Computed values

compound, space group, method, result
Tl2GaNp3O12, P-1, r²SCAN+U, nearest-neighbour bond length d(Np–O) 1.90 Å; nearest-neighbour bond length d(Ga–O) 1.94 Å; nearest-neighbour bond length d(Tl–O) 2.72 Å
Ca2Mo2Si2C, C2/m, r²SCAN, nearest-neighbour bond length d(Mo–C) 1.99 Å; minimum Si–Si interatomic distance 2.51 Å; nearest-neighbour bond length d(Ca–C) 2.67 Å
C8H8O2Se, P-1, r²SCAN+rVV10, nearest-neighbour bond length d(C–H) 1.09 Å; nearest-neighbour bond length d(C–O) 1.30 Å; minimum C–C interatomic distance 1.38 Å; nearest-neighbour bond length d(C–Se) 1.84 Å
Fr2Tl3Sb, C2/c, r²SCAN, nearest-neighbour bond length d(Tl–Sb) 3.07 Å; nearest-neighbour bond length d(Fr–Tl) 4.00 Å
TlPdNpS3, P21/m, r²SCAN+rVV10, nearest-neighbour bond length d(Pd–S) 2.32 Å; nearest-neighbour bond length d(Np–S) 2.66 Å; nearest-neighbour bond length d(Tl–S) 3.18 Å
Cs3Ti2Cl9, P6_3/mmc, r²SCAN+U+rVV10, nearest-neighbour bond length d(Ti–Cl) 2.35 Å; nearest-neighbour bond length d(Cs–Cl) 3.58 Å
Y6SiP2S3, C2/m, r²SCAN, nearest-neighbour bond length d(Y–P) 2.78 Å; nearest-neighbour bond length d(Y–Si) 2.80 Å; nearest-neighbour bond length d(Y–S) 2.84 Å
K2LaPuSe4, P2/m, r²SCAN+rVV10, nearest-neighbour bond length d(Pu–Se) 2.95 Å; nearest-neighbour bond length d(La–Se) 3.01 Å; nearest-neighbour bond length d(K–Se) 3.29 Å
Mg4GaSn, C2/m, r²SCAN, minimum Mg–Mg interatomic distance 3.02 Å; nearest-neighbour bond length d(Mg–Ga) 3.03 Å; nearest-neighbour bond length d(Mg–Sn) 3.10 Å
LaPdAl4, Cmcm, r²SCAN, nearest-neighbour bond length d(Pd–Al) 2.41 Å; minimum Al–Al interatomic distance 2.66 Å; nearest-neighbour bond length d(La–Al) 3.03 Å
RhSeF, P3m1, r²SCAN+rVV10, nearest-neighbour bond length d(Rh–F) 2.28 Å; nearest-neighbour bond length d(Rh–Se) 2.35 Å
AuIn3O6, P-1, r²SCAN, nearest-neighbour bond length d(Au–O) 2.00 Å; nearest-neighbour bond length d(In–O) 2.14 Å
Rb2PbI2Br2, I4/mmm, r²SCAN+rVV10, nearest-neighbour bond length d(Pb–Br) 2.91 Å; nearest-neighbour bond length d(Pb–I) 3.18 Å; nearest-neighbour bond length d(Rb–I) 3.59 Å
K5Pb3As3, Pnma, r²SCAN+rVV10, nearest-neighbour bond length d(Pb–As) 2.76 Å; nearest-neighbour bond length d(K–As) 3.18 Å
C18H18BNO, P-1, r²SCAN+rVV10, nearest-neighbour bond length d(C–H) 1.08 Å; minimum C–C interatomic distance 1.33 Å; nearest-neighbour bond length d(C–N) 1.34 Å; nearest-neighbour bond length d(C–O) 1.34 Å; nearest-neighbour bond length d(B–N) 1.58 Å
Na6WO6, R-3, r²SCAN, nearest-neighbour bond length d(W–O) 1.95 Å; nearest-neighbour bond length d(Na–O) 2.25 Å